rhombohedral Co₃RuWTi (#160) was studied in PBEsol, where its volume of the conventional unit cell (hexagonal axes) equals 223.4 Å³ and its number of atoms in the cell equals 18.
half-Heusler TaFeSb (F-43m) was studied in r²SCAN, where its volume of the conventional unit cell equals 207.5 Å³ and its number of formula units Z equals 4.
Within PBE, monoclinic AlBiO₃ (#12) is found to have a volume of the conventional unit cell (Z = 4) of 260.0 Å³.
Within r²SCAN, orthorhombic ordered CrSe₀.₅S₀.₅ (#21) is found to have a volume of the conventional unit cell (8 atoms) of 170.1 Å³ and a volume per atom of 21.26 Å³.
Within SevenNet-0 (machine-learned potential), trigonal Hg₃Ru₉BC₂ (#164) is found to have a volume of the conventional unit cell (15 atoms) of 214.5 Å³.
Within r2SCAN+rVV10, monoclinic Pb₂SiSe₄ (#14) is found to have a volume of the conventional unit cell (Z = 4) of 794.9 Å³.
Ta4Zr2C3 (P31m) was studied in r2SCAN+SOC, where its volume of the conventional unit cell equals 132.8 Å³ and its number of formula units Z equals 1.
tetragonal SnCd₂Ti (#123) was studied in r2SCAN-L, where its volume of the conventional unit cell equals 81.25 Å³ and its number of atoms in the cell equals 4.
SiPb (P63/mmc) was studied in r²SCAN, where its volume of the conventional unit cell (Z = 2) equals 100.3 Å³.
Within r²SCAN, orthorhombic PtNbSi (#62) is found to have a volume of the conventional unit cell of 182.3 Å³ and a number of formula units Z of 4.
orthorhombic ZnIrY₂ (#38) was studied in r²SCAN, where its volume of the conventional unit cell equals 178.2 Å³ and its number of atoms in the cell equals 8.
Within MACE-MPA-0 (machine-learned potential), cubic Rh₃YC (#221) is found to have a volume of the conventional unit cell of 72.33 Å³ and a number of atoms in the cell of 5.
Within r²SCAN, trigonal BiNi₃Sb₂Te (#156) is found to have a volume of the conventional unit cell of 143.1 Å³, a number of atoms in the cell of 7 and a volume per atom of 20.44 Å³.
Within HSE06, monoclinic InBiBa₄O₈ (#12) is found to have a volume of the conventional unit cell of 480.5 Å³ and a number of atoms in the cell of 28.
TaV3O10 (P1) was studied in PBEsol, where its volume of the conventional unit cell equals 149.7 Å³, its number of formula units Z equals 1 and its volume per atom equals 10.69 Å³.
Within PBE+U, trigonal Mn₃YLiO₈ (#156) is found to have a volume of the conventional unit cell of 144.3 Å³, a number of atoms in the cell of 13 and a volume per atom of 11.10 Å³.